Calculated properties

Q: What does HSEsol give for Ag3Sb11 [Cm]?
A: The unit-cell volume (28 atoms) is 907.9 Å³.